At the r2SCAN meta-GGA level, the (211) surface of NbRu4Ga3 [Im-3m] shows a specific surface energy of 2.42 J/m2.
At the r2SCAN meta-GGA level, the (211) surface of La2Zr2O7 [Fd-3m] (ending in half a plane of LaZr over 2 O) shows a specific surface energy of 1.64 J/m2.
According to r2SCAN meta-GGA, the (321) surface of Mo3As [Pm-3n] has a specific surface energy of 1.99 J/m2.
At the r2SCAN meta-GGA level, the (210) surface of BaOsGa3 [Pm-3m] shows a specific surface energy of 1.11 J/m2.
According to r2SCAN meta-GGA, Bi4Ba3O12(310) surface [Im-3m] has a specific surface energy of 0.80 J/m2.
According to r2SCAN meta-GGA, MoPtMgO6(0001) surface [P312] has a specific surface energy of 0.64 J/m2.
According to r2SCAN meta-GGA, the (010) surface of MgZn2O3 [Cmc21] has a specific surface energy of 1.23 J/m2.
According to r2SCAN+U, 2H-CoAgO2(10-11) surface [P63/mmc] (a half-occupied layer of Co termination above O) has a specific surface energy of 1.69 J/m2.
At the r2SCAN+rVV10 level, the (321) surface of HfSb2 [I4/mcm] shows a specific surface energy of 1.32 J/m2.
At the r2SCAN+rVV10 level, In2Ba2Se5(110) surface [Pbca] shows a specific surface energy of 0.59 J/m2.
According to r2SCAN meta-GGA, the (2-10) surface of Fe2Co13 [P-1] has a specific surface energy of 2.43 J/m2.
According to r2SCAN meta-GGA, Zn2CdMgAs4(001) surface [P21] has a specific surface energy of 0.51 J/m2.
According to r2SCAN+rVV10, VPtKS4(001) surface [P42/mnm] (remark: may be polar) has a specific surface energy of 0.51 J/m2.
At the r2SCAN meta-GGA level, Ga2LiCsS2Cl4(010) surface [P1] shows a specific surface energy of 0.22 J/m2.
According to r2SCAN+rVV10, La2I2Cl(0001) surface [R-3m] has a specific surface energy of 0.11 J/m2.
According to HSE06 hybrid DFT, the (10-10) surface of Sr2LaTe3 [P-3m1] (11.9 Å film) (remark: doubtful: it includes the strain energy of another functional's geometry) has a specific surface energy of 0.71 J/m2.
According to r2SCAN meta-GGA, Ni4NaO8(10-1) surface [C2/m] has a specific surface energy of 1.14 J/m2.
According to r2SCAN meta-GGA, Al5O3N3(100) surface [Pmm2] has a specific surface energy of 2.34 J/m2.
At the r2SCAN meta-GGA level, Zn4RhNiLa2(010) surface [Amm2] (Zn4RhNiLa2 termination above Zn4RhNiLa2) shows a specific surface energy of 1.22 J/m2.
At the r2SCAN meta-GGA level, ZnHgLi2I4(100) surface [I-42m] shows a specific surface energy of 0.03 J/m2.
At the r2SCAN meta-GGA level, TiSi2-type Al2Ru(101) surface shows a specific surface energy of 2.21 J/m2.
At the OFR2 level, Cd3SSe2(010) surface [Cc] (19.1 Å thick) (remark: doubtful: it includes the strain energy of another functional's geometry) shows a specific surface energy of 0.41 J/m2.
According to r2SCAN+rVV10, ordered Mg0.25Hg0.75Te(100) surface [P-43m] (a half-occupied layer of Hg termination above 2 Te) has a specific surface energy of 0.24 J/m2.
At the r2SCAN meta-GGA level, GaSi2C4P(110) surface [I-42m] shows a specific surface energy of 2.99 J/m2.